Computed values

Task: estimate the r²SCAN result for LaPtP in P63/mmc.
Answer: interband part of Im ε(ω) at a photon energy of 0.5 eV 26, interband part of Im ε(ω) at a photon energy of 0.75 eV 15, interband part of Im ε(ω) at a photon energy of 1 eV 9.6, interband part of Im ε(ω) at a photon energy of 1.25 eV 18, interband part of Im ε(ω) at a photon energy of 1.5 eV 21 and interband part of Im ε(ω) at a photon energy of 2 eV 13

Q: What does r²SCAN+rVV10 give for the ScTeSe4 (310) surface in C2/m, monoclinic (top layer a half-occupied layer of Te, then Se)?
A: The scalar surface stress ½ Tr f (positive if tensile) is 0.1 N/m.

Q: What does SCAN+rVV10 give for NbPtSe3Te in Cm, monoclinic?
A: The average volume per atom is 24 A^3/atom.

Task: estimate the r²SCAN result for V2W in Fd-3m, cubic (remark: metallic, and in good metals electrons carry most of the heat).
Answer: Pugh's ductility index (B/G) 2.46, longitudinal speed of sound 5.84 km s⁻¹, transverse wave speed c_T 3.00 km s⁻¹, average sound speed v_avg 3.36 km s⁻¹, θ_D 414 K and minimum phonon thermal conductivity 1.1 W m-1 K-1

Task: estimate the r²SCAN result for the Sr3LaRhO6 (10-11) surface in R-3c, rhombohedral (top layer a half-occupied layer of Rh, then O).
Answer: lowest empty surface level below the bottom of the conduction band 1.56 eV and scalar surface stress ½ Tr f (positive if tensile) -0.3 N/m

Task: estimate the HSE result for a tellurium antisite on the bismuth site in Bi2WO4(TeO3)2 in C2/c, monoclinic.
Answer: (+/3-) transition level above the valence band 3.12 eV and (+/3-) transition level below the conduction band 0.79 eV

Q: What does r²SCAN give for Sr2Pt3Ga4Sn in P-4m2, tetragonal?
A: The unscreened plasma energy of the conduction electrons is 4.76 eV, the lowest of the three principal unscreened plasma energies is 2.68 eV, the lowest bulk plasmon energy is 13.10 eV, the −ε′/ε″ (633 nm) is 0.37, the percentage of solar radiation absorbed by an opaque slab is 36 % and the daylight transmission at 10 nm thickness is 27 %.

Task: estimate the r²SCAN result for LaNi4Ga6 in P-6m2, hexagonal.
Answer: 450 nm reflectance 47 %, 550 nm reflectance 54 %, 633 nm reflectance 63 % and 650 nm reflectance 65 %

Q: What does r²SCAN+rVV10 give for HgIn4Te3 in Pmn21?
A: The DOS(E_F) is 0.006 per eV per atom.

Task: estimate the r²SCAN result for Ca2Pt3AuZn4 in P-4m2, tetragonal.
Answer: interband part of Im ε(ω) at a photon energy of 0.5 eV 67, interband part of Im ε(ω) at a photon energy of 0.75 eV 65, interband part of Im ε(ω) at a photon energy of 1 eV 45, interband part of Im ε(ω) at a photon energy of 1.25 eV 28, interband part of Im ε(ω) at a photon energy of 1.5 eV 21 and interband part of Im ε(ω) at a photon energy of 2 eV 17

Task: estimate the SOGGA result for TiSiC2 in R3m, rhombohedral (uniaxially strained by -0.5% along [0001]).
Answer: average volume per atom 11 A^3/atom

Q: What does r²SCAN+rVV10 give for PtSb (10-11) (P63/mmc) on top of MnO (100) (Fm-3m) (remark: this method failed a lab check: work of separation)?
A: The interfacial work of separation is 1.20 J m⁻².

Task: estimate the rVV10 result for Sc2Se2Te in R3m, rhombohedral (remark: without LO-TO splitting).
Answer: ω_max(Γ) 265 cm-1

Task: estimate the r²SCAN result for NbMo2Ge6 in C222.
Answer: ω_p 2.52 eV, √⟨v_F²⟩ 3.06 ×10⁵ m/s, ρ·λ 26.2 ×10⁻¹⁶ Ω m², minimum plasma frequency 2.40 eV, max. plasma freq. 2.62 eV and resistivity scaling figure of merit ρλ for the best axis 25.6 ×10⁻¹⁶ Ω m²

Q: What does SevenNet-l3i5 (machine-learned potential) give for Ca2Pd3Ga in R-3m, rhombohedral?
A: The polycrystalline shear modulus in the Voigt-Reuss-Hill approximation is 25.35 GPa, the modulus of elasticity (Hill average) is 69.09 GPa, the elastic stiffness coefficient c11 is 126.0 GPa, the elastic stiffness coefficient c12 is 57.82 GPa, the elastic stiffness coefficient c13 is 62.11 GPa and the elastic stiffness coefficient c33 is 140.7 GPa.

Task: estimate the r²SCAN+rVV10 result for Si–P–Mg–O glass (24.2 at.% Si, 5.1 at.% P, 4.8 at.% Mg and 65.9 at.% O) (remark: a learned potential made the glass; this method failed its lab check; its conductivities tend to be low).
Answer: Allen-Feldman thermal conductivity at 300 K 0.910 W m-1 K-1 and α(300 K) 0.501 mm²/s

Task: estimate the r²SCAN result for HfRuPtCu in Pmmm, orthorhombic.
Answer: 450 nm reflectance 56 %, 550 nm reflectance 56 %, 633 nm reflectance 54 % and 650 nm reflectance 53 %

Q: What does r²SCAN give for RhIrCuSi in F-43m, cubic?
A: The interband part of Im ε(ω) at a photon energy of 0.5 eV is 13, the interband part of Im ε(ω) at a photon energy of 0.75 eV is 17, the interband part of Im ε(ω) at a photon energy of 1 eV is 20, the interband part of Im ε(ω) at a photon energy of 1.25 eV is 23, the interband part of Im ε(ω) at a photon energy of 1.5 eV is 23 and the interband part of Im ε(ω) at a photon energy of 2 eV is 21.

Task: estimate the HSE result for FeCo2AuN in P4/mmm, tetragonal.
Answer: calculated bandgap 0.0 eV

Task: estimate the HSE result for a carbon-for-oxygen substitution in ZnO in P63mc, hexagonal (Wyck. 2b, frac. coords. 1/3 2/3 0.96).
Answer: (4+/3+) transition level above the valence band 0.64 eV, (4+/3+) transition level below the conduction band 1.79 eV, acceptor ionization energy (0/-) 2.20 eV and (0/-) acceptor level below the conduction band 0.24 eV

Task: estimate the r²SCAN result for NdNi2Si2 in I4/mmm.
Answer: Nd 5d orbital occupancy per atom 2.4, neodymium 5d band centre (filled states only, Fermi level at zero) -2.76 eV, Ni 3d orbital occupancy per atom 8.9, nickel 3d band centre (filled states only, Fermi level at zero) -2.21 eV, Si 3p orbital occupancy per atom 3.0 and silicon 3p band centre (filled states only, Fermi level at zero) -3.36 eV

Task: estimate the HSE result for Sc2TaNbGe2 in P-4m2 (remark: doubtful: the cell is unstable against strain in DFT).
Answer: elastic stiffness coefficient c11 120.1 GPa, elastic stiffness coefficient c12 170.1 GPa, elastic stiffness coefficient c13 74.23 GPa, elastic stiffness coefficient c33 251.0 GPa and elastic stiffness coefficient c44 69.30 GPa

Q: What does rVV10 give for C3IN in P21/m, monoclinic (at a pressure of 6 GPa) (remark: without LO-TO splitting)?
A: The ω_max(Γ) is 2244 cm-1.

Q: What does r²SCAN give for Sr4PdO6 in R-3c, rhombohedral?
A: The total (electronic + ionic) dielectric constant is 15.

Q: What does PET-OMat-S (machine-learned potential) give for MnPd2Pb in Fm-3m, cubic ((001) biaxial strain, ε = +2.4%)?
A: The lowest Γ-point phonon frequency excluding acoustic modes (imaginary reported as negative) is 84.02 cm-1.

Task: estimate the r²SCAN result for SrAg3Sn in Cm, monoclinic.
Answer: product of resistivity and electron mean free path along the least favourable axis 28.3 ×10⁻¹⁶ Ω m²

Task: estimate the r²SCAN result for Na2ZnSn3 in Cm, monoclinic.
Answer: product of resistivity and electron mean free path along the least favourable axis 78.8 ×10⁻¹⁶ Ω m²

Task: estimate the r²SCAN result for delafossite CuInO2 (T = 600 K).
Answer: frequency ω at which the normalized cumulative κ_L reaches 50% 62 cm-1 and frequency ω at which the normalized cumulative κ_L reaches 90% 163 cm-1

Q: What does vdW-DF2 give for ordered Na0.5Li0.5SrCl3 in R3, rhombohedral?
A: The average volume per atom is 28 A^3/atom.

Task: estimate the r²SCAN+rVV10 result for C9H9FN2O in P-1, triclinic.
Answer: average electron effective mass 4.80 mₑ

Task: estimate the r²SCAN result for Sr2AuGa5 in Cmcm, orthorhombic.
Answer: interband part of Im ε(ω) at a photon energy of 3 eV 15 and interband part of Im ε(ω) at a photon energy of 5 eV 4.7

Q: What does HSE06 + spin-orbit coupling give for the In0.125Al0.875N/Al0.0625Ga0.9375N heterojunction, (0001) orientation, at the in-plane lattice constant of ZnO?
A: The conduction-band edge of Al0.0625Ga0.9375N above that of In0.125Al0.875N is -0.618 eV, the calculated band gap E_g of In0.125Al0.875N is 4.152 eV and the calculated band gap E_g of Al0.0625Ga0.9375N is 3.141 eV.